DFT results

crystal  space group  theory  correction by diffusion Monte Carlo to the cohesive energy [eV per atom]
SrAlSiN<sub>3</sub>  P2<sub>1</sub>  diffusion Monte Carlo on cohesion (with LDA's fixed nodes, against r2SCAN)  -0.02
Sr<sub>10</sub>O(PO<sub>4</sub>)<sub>6</sub>  P3  diffusion Monte Carlo on cohesion (with LDA's fixed nodes, against r2SCAN)  -0.10
AlF<sub>3</sub>  Pm-3m  diffusion Monte Carlo on cohesion (with LDA's fixed nodes, against r2SCAN)  0.05
zircon-type ScPO4  I41/amd  diffusion Monte Carlo on cohesion (with LDA's fixed nodes, against r2SCAN)  0.02
wurtzite MgTe  -  diffusion Monte Carlo on cohesion (with LDA's fixed nodes, against r2SCAN)  0.04
Cs<sub>2</sub>Al<sub>2</sub>Sb<sub>2</sub>O<sub>7</sub>  P-3m1  diffusion Monte Carlo on cohesion (with LDA's fixed nodes, against r2SCAN)  0.00